Crystal & Symmetry & System & Theory & Remark & Result \\
\hline
α-aluminium oxide & - & gallium substituting for aluminum complexed with copper at an interstitial site (Ga$_{Al}$–Cu$_{i}$) & PBE0 & - & binding energy (> 0 is attractive) for Ga$_{Al}^{0}$ + Cu$_{i}^{3+}$ ⇌ (Ga$_{Al}$-Cu$_{i}$)$^{3+}$ 0.13 eV; binding energy (> 0 is attractive) for Ga$_{Al}^{0}$ + Cu$_{i}^{2+}$ ⇌ (Ga$_{Al}$-Cu$_{i}$)$^{2+}$ 0.07 eV; binding energy (> 0 is attractive) for Ga$_{Al}^{0}$ + Cu$_{i}^{+}$ ⇌ (Ga$_{Al}$-Cu$_{i}$)$^{+}$ 0.07 eV \\
yttrium trifluoride & - & H$_{i}$ diffusion, orthorhombic, charge state +1 & RPA+ on HSE06's orbitals & this method missed its lab check & (0 1 0) in-plane migration barrier 0.38 eV \\
AgCu$_3$In$_4$Te$_8$ & P1, #1 & - & HSE06 + SOC & - & undoped Seebeck coefficient along the best-conducting direction at 600 K -423 μV/K; undoped Seebeck coefficient along the best-conducting direction at 900 K -280 μV/K; intrinsic S at T = 600 K along the principal axis with the second-largest σ -420 μV/K; intrinsic S at T = 900 K along the principal axis with the second-largest σ -275 μV/K; Seebeck coefficient S of the undoped material at 600 K along the principal axis of lowest conductivity -392 μV/K; Seebeck coefficient S of the undoped material at 900 K along the principal axis of lowest conductivity -239 μV/K \\
Ba$_2$SrAl$_2$As$_4$ & C2/m, #12 & - & PET-MAD-S 1.6 (machine-learned potential) & - & bulk modulus 38 GPa \\
YSc2GaN4 & Cmmm & - & r²SCAN & - & lowest q = 0 optical phonon frequency ν$_{opt}$ (minus sign if imaginary) 43.98 cm-1 \\
NaPbVCl$_6$ & P312, #149 & - & r2SCAN+U+rVV10 & - & distance to the convex hull 44 meV per atom; mass per unit volume 3.57 g/cm³; formation enthalpy with spin-orbit coupling -1.514 eV/atom \\
Cd$_5$Hg$_3$S$_8$ & P3m1, #156 & (0001) in-plane biaxial strain of -1% & r2SCAN+D3(BJ)-ATM+SOC & - & V/N 25 Å³/atom \\
Sn$_8$Ge$_2$S$_9$Se & P1, #1 & neutral sulfur vacancy defect (Vac$_{S}$) (site 9 of 9), pure-element reservoirs, 40-atom supercell & r²SCAN & doubtful: it includes the strain energy of another functional's geometry & E$_{form}$ 2.1 eV \\
barium pentatitanate & P2$_1$/c, #14 & fluorine substituting for oxygen (F$_{O}$), 4e (0.21, 0.57, 0.67), under optimal growth conditions for forming this defect & r2SCAN with HSE06 band edges & further charges may be stable & formation energy with the Fermi level at midgap -1.12 eV \\
La3BiTe2 & Immm & - & r2SCAN+rVV10 & - & unscreened intraband plasma energy 4.15 eV; smallest eigenvalue of the unscreened plasma frequency tensor 3.96 eV; lowest volume plasmon energy E$_p$ 10.45 eV; solar absorptance α$_s$ (opaque) 61 %; luminous transmittance of a 10 nm thick film 56 %; energy width ΔE of the hyperbolic window 0.00 eV \\
Hf6IrSb2 & P31m & - & PBEsol & - & DOS within ~0.4 eV of E$_F$ 0.624 states/eV per atom \\
AgAsO$_3$ & R$\bar{3}$, #148 & lithium substituting for silver (Li$_{Ag}$), 1 of 8 replaced & LDA & doubtful: it includes the strain energy of another functional's geometry & energy of substitution -3.5 eV \\
Sr$_3$NF$_3$ & Pm$\bar{3}$m, #221 & (210) facet, terminated by F (out of SrF$_2$), with SrF (out of Sr$_2$NF) and SrF$_2$ beneath, from the bulk band edges & HSE06 & - & surface EA 1.3 eV \\
PbNi$_2$F$_6$ & P$\bar{3}$1m, #162 & - & r2SCAN+U & - & distance to the convex hull 16 meV per atom; mass per unit volume 5.72 g/cm³; formation enthalpy with spin-orbit coupling -2.342 eV/atom \\
SrGe$_2$Se$_3$ & P$\bar{3}$m1, #164 & - & r²SCAN & - & lowest q = 0 optical phonon frequency ν$_{opt}$ (minus sign if imaginary) -79.52 cm-1 \\
MnTaS4 & P2/m & - & r2SCAN+rVV10 & - & d ln μ/d ln V of the magnetic moment μ 0.53; bulk modulus 30.9 GPa \\
ScZrCo$_4$ & F$\bar{4}$3m, #216 & - & r²SCAN & - & ε″ (interband, 0.5 eV) 50; ε″ (interband, 0.75 eV) 51; ε″ (interband, 1 eV) 53; ε″ (interband, 1.25 eV) 45; ε″ (interband, 1.5 eV) 35; ε″ (interband, 2 eV) 27 \\
SrZn$_4$Sn$_3$ & P4/mmm, #123 & tin-119 Mössbauer spectra & r²SCAN & - & mean IS (vs. CaSnO$_3$ or SnO$_2$) 1.89 mm/s \\
KCd$_2$InSe$_4$ & I$\bar{4}$2m, #121 & (001) in-plane biaxial strain of +2% & r²SCAN & - & lowest q = 0 optical phonon frequency ν$_{opt}$ (minus sign if imaginary) 43.32 cm-1 \\
LaAsTe (101) covered by Bi (01$\bar{1}$5) & - & - & r2SCAN+rVV10 with HSE06 band edges & this method failed a lab check: a barrier's change between two metals on one substrate & n-type Schottky barrier height 0.200 eV; p-type Schottky barrier height 0.255 eV \\
RhIrAl$_4$ & P4/mmm, #123 & nickel substituting for rhodium (Ni$_{Rh}$), 1 of 4 replaced & vdW-DF2 & - & DOS within ~0.4 eV of E$_F$ 0.344 states/eV per atom \\
WNi$_3$ & Pm$\bar{3}$n, #223 & - & PBEsol & without LO-TO splitting & highest Γ-point phonon frequency 422 cm-1 \\
zinc metasilicate & Ibam, #72 & +2% strain along the [001] axis, no transverse cell relaxation & PBEsol & - & elastic strain energy 5.289 meV per atom; longitudinal stress in uniaxial tension (+) or compression (−) 5.990 GPa \\
La3MnAlSe7 & P63 & at 600 K & r2SCAN+rVV10 & - & cubic anharmonic force as a percentage of the harmonic force at classical thermal displacements 25; percentage contribution of four-phonon processes to the scattering of heat-carrying phonons 11; percent of lattice heat conduction due to interband phonon tunneling 33 \\